First-principles data

With HSE06, we obtain for PdIn2Br4Cl2 (I4/mmm) a volume of the conventional unit cell of 536.5 Å³ and a number of atoms in the cell of 18. With r2SCAN, we obtain for orthorhombic Pt<sub>31</sub>WS<sub>32</sub> (Imm2) a volume of the conventional unit cell of 2400 Å³ and a number of formula units Z of 2. Calculations on tetragonal TiRh with PBE0 yield a volume of the conventional unit cell (Z = 1) of 29.24 Å³. With SevenNet-l3i5 (machine-learned potential), we obtain for CaIrS3 (Cmcm) a volume of the conventional unit cell of 380.2 Å³, a number of formula units Z of 4 and a volume per atom of 19.01 Å³. With r²SCAN-L, we obtain for rock-salt lanthanum antimonide (Fm-3m) a volume of the conventional unit cell of 279.6 Å³ and a number of atoms in the cell of 8. Calculations on Sn3S2Se4 (P3m1) with PET-OMat-S+D3(BJ) (machine-learned potential) yield a volume of the conventional unit cell (9 atoms) of 221.0 Å³. With PBE, we obtain for gamma-germanium nitride (Fd-3m) a volume of the conventional unit cell of 574.6 Å³ and a number of atoms in the cell of 56. With r2SCAN, we obtain for trigonal TaNb<sub>3</sub>Ni<sub>8</sub> (P3m1) a volume of the conventional unit cell of 151.9 Å³ and a number of formula units Z of 1.